DFT results

GaYb3C [Pm-3m] by r2SCAN -> Yb magnetic moment 0.43 μB, Ga magnetic moment 0.30 μB, C magnetic moment 0.20 μB
(114) ordered MgTe0.75Se0.25 surface [P-4m2] by r2SCAN -> γ_surf 0.40 J/m²